MnIr3Al4 in Pmmm / r²SCAN+SOC / magneto-crystalline anisotropy energy density K_MCA: 3.05 MJ/m³ / magneto-crystalline anisotropy energy E_MCA: 2.0 meV per magnetic atom / magnetic hardness parameter √(K/(μ₀M_s²)): 6.29 / upper bound on (BH)_max: 19 kJ/m³ / spin magnetization: 0.31 T
monoclinic LiMn3(PO4)3 in C2/c / r²SCAN+U / E above hull: 19 meV per atom / calculated density: 3.52 g/cm³
cubic Mg4Rh8Al3Si in Pm-3m / MACE-MPA-0 (machine-learned potential) / V/N: 14.1 Å³/atom
monoclinic UFeGe / DFT (r2SCAN) / V/N: 18.0 Å³/atom
CrU2S6 in P21/c / DFT (r2SCAN) / volume magnetization μ0M: 0.38 T / DOS spin polarization at EF: 99 %
LiAgCu in P3m1 / DFT (PBEsol) / bulk resistivity × MFP, directional mean: 8.931 10⁻¹⁶ Ω m² / basal-plane ρλ: 7.240 10⁻¹⁶ Ω m² / ρ × λ parallel to the c axis: 16.76 10⁻¹⁶ Ω m² / ν_VRH: 0.333 / polycrystalline P-wave velocity: 4.127 km s⁻¹ / aggregate shear-wave velocity VS: 2.064 km s⁻¹
NaNd2OsO6 in P21/c, at 300 K / DFT (r2SCAN) / phonon frequency at 50% of cumulative κ_lat (grain size 100 nm): 58 cm-1 / phonon frequency at 90% of cumulative κ_lat (grain size 100 nm): 168 cm-1
orthorhombic PbGaO(BO3) in Pnma / r²SCAN shifted to the HSE06 gap / na(589 nm): 1.97 / index of refraction for b-polarized light (589 nm): 2.10 / refractive index along the c axis at 589 nm: 2.05
monoclinic C8H10BaN2O7(111) in C2/c, 2 H (out of CH4O2) termination above O, half a layer of H, CH2O2 (out of CH4O2) and H, from the bulk band edges / hybrid DFT (HSE06) / conduction band minimum below the vacuum level: 1.78 eV
AgBiOF2 in Cmcm / DFT (r2SCAN) / mean vibrational wavenumber of the Ag sublattice: 87 cm-1 / mean vibrational wavenumber of the Bi sublattice: 106 cm-1 / mean vibrational wavenumber of the O sublattice: 383 cm-1 / mean vibrational wavenumber of the F sublattice: 219 cm-1
alpha-Fe6Ga5, at 600 K / DFT (r2SCAN) / phonon frequency at 50% of cumulative κ_lat (grain size 100 nm): 56 cm-1 / phonon frequency at 90% of cumulative κ_lat (grain size 100 nm): 179 cm-1
Mg6S5Se in C2/m / PET-MAD-S 1.6 (machine-learned potential) (remark: without LO-TO splitting) / top zone-centre optical mode: 361 cm-1
LuNbO4 in P2/c, Cl on O's site, site 4g at 0.25 0.07 0.59, in the growth that favours it most / r²SCAN with HSE06 band edges (remark: further charges may be stable) / formation energy at the VBM for charge state 0: 2.81 eV / formation energy at the VBM for charge state -1: 8.39 eV
cubic CdSiF6 in Fm-3m, at 16 GPa / WC / calculated electronic band gap: 6.34 eV
LaZn3Sb3 in P63/mmc / r²SCAN+rVV10 shifted to the HSE06 gap / calculated onset energy in excess of the band gap Eg: 0.45 eV / threshold energy for direct absorption of 10 per micrometer: 1.64 eV / optical absorption coefficient for vertical transitions at a wavelength of 589 nm: 33 per μm / maximum theoretical PV efficiency for a 0.5-micrometer-thick absorber (direct absorption only): 2.5 %
Ag5AuTe6 in C2/m / r²SCAN+rVV10 / 4d-projected local density of states at the Fermi level per eV per silver atom: 0.13 / 5d-projected local density of states at the Fermi level per eV per gold atom: 0.20 / 5s-projected local density of states at the Fermi level per eV per tellurium atom: 0.010 / 5p-projected local density of states at the Fermi level per eV per tellurium atom: 0.68